## Cs1 Mo2 O8 Pr1 (space group Pccm, orthorhombic)
DFT-r2SCAN results
remark: elastically unstable
stiffness coefficient c11: 88.1 GPa
stiffness coefficient c12: 30.4 GPa
stiffness coefficient c13: 30.9 GPa
stiffness coefficient c22: 48.0 GPa
stiffness coefficient c23: 18.8 GPa
stiffness coefficient c33: 60.7 GPa

## La2YPd2AgIn3 (space group Amm2)
DFT-r2SCAN results
plasma frequency: 3.22 eV
√⟨v_F²⟩: 4.04 ×10⁵ m/s
figure of merit ρ0λ: 21.9 ×10⁻¹⁶ Ω m²
lowest plasma frequency ωp: 2.20 eV
plasma frequency along the direction where it is highest: 4.60 eV
electrical resistivity times electron mean free path (ρ·λ) for transport along the best axis: 11.2 ×10⁻¹⁶ Ω m²

## Co5 Se8 (space group F-43m, cubic)
DFT-r2SCAN results
K0: 70 GPa

## LaPt (space group Cmcm)
DFT-PBE results
formation energy per atom: -1.17 eV atom⁻¹
experiment: formation enthalpy = -199 kJ/mol (298 K, high temperature calorimetry)

## CoAlCl6 (space group C2)
DFT-HSE06 results
calculated band gap energy Eg of the free-standing monolayer: 3.66 eV

## O6 Pa1 V3 (space group R3, rhombohedral)
DFT-HSE06 results
magnitude of the largest V magnetic moment within atomic spheres: 2.06 μB

## Si0.4375Ge0.5625/Ge heterojunction, coherently strained to (110)-oriented Ge
HSE06 + spin-orbit coupling results
ΔEc (Ge relative to Si0.4375Ge0.5625): 0.104 eV
ΔEv (Si0.4375Ge0.5625 relative to Ge): -0.282 eV
calculated Eg(Si0.4375Ge0.5625): 0.894 eV
calculated Eg(Ge): 0.716 eV

## zincblende GaP, Mo_i migration, neutral charge state
DFT-HSE06 results
remark: If the spin changes on the way, to 4 unpaired electrons, the barrier in r2SCAN could be as low as 1.72 eV; If the spin changes on the way, to 4 unpaired electrons, the barrier in HSE06 could be as low as 1.74 eV; If the spin changes on the way, to 2 unpaired electrons, the barrier in r2SCAN in the smaller cell could be as low as 2.10 eV
Em (3D): 2.45 eV

## Cr2 Mo1 O9 Sr3(01-11) (space group P-3m1, trigonal), outermost layer Sr3O3, subsurface Cr2MoO6, from the bulk band edges
r2SCAN+U results
surface ionization potential: 3.21 eV

## Cu1 O3 Ta1 (space group Pnma, orthorhombic), valence-band holes
HSE06 + spin-orbit coupling results
remark: The holes are so heavy that they may hop rather than move in bands, which the calculation assumes
S (300 K, doping 1e+18 cm⁻³): 777 μV/K
S (300 K, doping 1e+19 cm⁻³): 579 μV/K
S (300 K, doping 1e+20 cm⁻³): 382 μV/K
S (300 K, doping 1e+21 cm⁻³): 194 μV/K

## Al1 B2 N3 (space group Cmc2_1, orthorhombic), +3% biaxial strain in the (001) plane
DFT-r2SCAN results
total energy per atom referenced to zero strain: 27.49 meV per atom
direction-averaged in-plane stress σip (positive for tension): 19.73 GPa

## Mo4IrCoSi2 (space group P-4m2)
DFT-r2SCAN results
volume per atom: 14.0 A^3/atom

## Hf2 Ni2 Si3 (space group Cmcm, orthorhombic)
DFT-r2SCAN results
plasma frequency: 2.30 eV
√⟨v_F²⟩: 2.77 ×10⁵ m/s
figure of merit ρ0λ: 29.5 ×10⁻¹⁶ Ω m²
lowest plasma frequency ωp: 1.70 eV
plasma frequency along the direction where it is highest: 2.61 eV
electrical resistivity times electron mean free path (ρ·λ) for transport along the best axis: 23.0 ×10⁻¹⁶ Ω m²

## Fe4 V1 Zr3 (space group P4/mmm, tetragonal)
DFT-r2SCAN results
normalized volume derivative of the magnetic moment, (V/M)(dM/dV): 2.44
bulk modulus: 104 GPa

## Al7 Zn3 (space group C2/m, monoclinic)
DFT-r2SCAN results
colour parameter L*: 94
a*: -2
CIE 1976 b* coordinate: -2
C*: 3

## Ag1 Cu2 Sc3 Se6 (space group P-31m, trigonal)
r2SCANh results
calculated band gap: 1.14 eV